Simulation summary

thallium tantalum sulfide (TlTa2S4) (P2_1/m, monoclinic)
functional: DFT-r2SCAN
total magnetization: 0.00 μB per formula unit

FeReVO6 (P42nm)
functional: PBE+U
total spin moment per formula unit: 0.00 μB

rhombohedral AlBiO3 (R3c, rhombohedral)
functional: r²SCAN0
magnetic moment per formula unit: 0.00 μB

Br3NPuY (C2/m, monoclinic)
functional: r²SCAN+rVV10
total magnetization: 0.00 μB per formula unit

titanium niobium sulfide (Ti2NbS6) (P-3m1, trigonal)
functional: DFT-r2SCAN
magnetic moment: 0.00 μB per formula unit

Sb4Te3 (R-3m)
functional: r²SCAN+D4
magnetic moment: 0.00 μB/formula unit

Co2HfV intermetallic (P4/mmm, tetragonal)
functional: DFT-HSE06
remark: another spin order may be lower
total magnetic moment per formula unit: 3.25 Bohr magnetons

cesium barium oxide (Cs2Ba3O) (Pmmn, orthorhombic)
functional: DFT-r2SCAN
total magnetic moment: 0.00 μB per formula unit